DFT results

| Crystal | Symmetry | System | Method | Magnetic moment [μ_B/atom] |
|---|---|---|---|---|
| Sr2TiVO6 | No. 139 | - | r2SCAN+U | 0.00 |
| CoOF | P41212 | spins up-up-down-down | mTASK | 0.00 |
| Rb5AlO4 | No. 62 | - | r2SCAN meta-GGA | 0.00 |
| TaAu3 | No. 139 | - | r2SCAN meta-GGA | 0.00 |
| CuGe3 | No. 65 | - | r2SCAN meta-GGA | 0.00 |
| Sc3OsC4 | No. 71 | - | r2SCAN+rVV10 | 0.00 |
| Pd4Ag | R-3m | - | r2SCAN meta-GGA | 0.25 |
| TaNb3N4 | No. 174 | - | r2SCAN meta-GGA | 0.00 |